CdSiPAs [I212121, No. 24]; mBEEF; unit cell volume (16 atoms): 360.1 Å³
Bi3Te4 [R-3m, No. 166]; vdW-DF-cx; volume of the conventional unit cell (hexagonal axes, Z = 3): 705.2 Å³
WVO4 [Cmmm]; MACE-MPA-0 (machine-learned potential) (remark: doubtful: it relaxed to a cell whose proportions differ from the given one's by over 8%); cell volume (12 atoms): 138.6 Å³
NbO(PO4) [P-4m2]; r2SCAN meta-GGA; unit cell volume (Z = 2): 167.4 Å³; volume per atom: 11.96 Å³
Ag2MoI4O14 [C2/c, No. 15]; HSEsol; unit cell volume (Z = 4): 1194 Å³
Mg2ZrCu [P4mm]; r2SCAN meta-GGA; volume of the unit cell: 77.88 Å³; number of formula units Z: 1
LaYNiPt [Amm2]; r2SCAN meta-GGA; unit cell volume: 180.7 Å³; number of formula units Z: 2; volume per atom: 22.59 Å³
Ni3N4 [Fd-3m, No. 227]; optB88-vdW+U; cell volume (Z = 8): 481.0 Å³
Tm3Cu4Sn4 [C2/m]; r2SCAN meta-GGA; unit cell volume: 438.7 Å³; number of formula units Z: 2; volume per atom: 19.94 Å³
Si3GeO8 [Immm]; DFT (PBEsol); conventional cell volume: 198.0 Å³; number of atoms in the cell: 24; volume per atom: 8.249 Å³
LiGaF3 [P-1, No. 2]; r2SCAN meta-GGA; cell volume (10 atoms): 125.5 Å³
Na23Ba6B30 [P4/mmm, No. 123]; r2SCAN meta-GGA; volume of the unit cell: 1308 Å³; number of atoms in the cell: 59
InN [F-43m]; DFT (PBE); unit cell volume (8 atoms): 128.9 Å³
Ca6SnSiN2 [Fm-3m, No. 225]; DFT (PBEsol); unit cell volume: 880.9 Å³; number of formula units Z: 4
K2LiScBr6 [I4/m, No. 87]; HSE06 hybrid DFT; volume of the unit cell: 603.4 Å³; number of atoms in the cell: 20
GaS (gallium monosulfide) [Fm-3m, No. 225]; r2SCAN meta-GGA; unit cell volume: 142.0 Å³; number of atoms in the cell: 8
GaAl4P5 [I-4, No. 82]; GFN1-xTB (tight binding); volume of the conventional unit cell: 432.5 Å³; number of formula units Z: 2; volume per atom: 21.63 Å³
La2CeIn2 [Immm, No. 71]; DFT (PBEsol); cell volume V: 298.2 Å³; number of atoms in the cell: 10
PbIn2S4 [Pnma, No. 62]; r2SCAN meta-GGA; volume of the conventional unit cell (Z = 4): 632.5 Å³
Ag2AlGaTe4 [Pc, No. 7]; GAM; unit-cell volume: 538.8 Å³; number of formula units Z: 2
Ti2CBi [R-3m]; r2SCAN+rVV10; cell volume (hexagonal axes, Z = 3): 191.3 Å³
YSF (yttrium sulfofluoride) [P-6m2, No. 187]; r2SCAN meta-GGA; volume of the conventional unit cell (3 atoms): 50.58 Å³; volume per atom: 16.86 Å³
BaCa(SO4)2 [P-3m1]; r2SCAN meta-GGA; cell volume V (12 atoms): 191.0 Å³
Ta2VO6 [P42/mnm, No. 136]; HSE06 hybrid DFT (remark: not the ground state); unit-cell volume: 208.4 Å³; number of formula units Z: 2; volume per atom: 11.58 Å³
Mg2CdZn3O6 [Cm, No. 8]; MACE-MPA-0 (machine-learned potential); unit cell volume: 312.8 Å³; number of formula units Z: 2
HfZrGe2O8 [I-4, No. 82]; r2SCAN meta-GGA; volume of the conventional unit cell: 249.7 Å³; number of formula units Z: 2; volume per atom: 10.40 Å³
Mn2Rh6B [Fm-3m]; r2SCAN meta-GGA; unit cell volume (36 atoms): 481.5 Å³
Ge2SbGaS5 [P3m1]; DFT-LDA; volume of the unit cell (9 atoms): 174.7 Å³
FrGeCl3 [R3m, No. 160]; r2SCAN+rVV10; conventional cell volume (hexagonal axes): 471.9 Å³; number of formula units Z: 3
TlPbI3 (thallium lead triiodide) [Pm-3m, No. 221]; PET-MAD-S 1.6 (machine-learned potential); cell volume: 245.5 Å³; number of atoms in the cell: 5; volume per atom: 49.10 Å³
Sn3Si7 [I-4m2]; SevenNet-0 (machine-learned potential); conventional cell volume: 480.8 Å³; number of formula units Z: 2
Ag2AlGaSe4 [I-4, No. 82]; r2SCAN meta-GGA; cell volume V (16 atoms): 395.4 Å³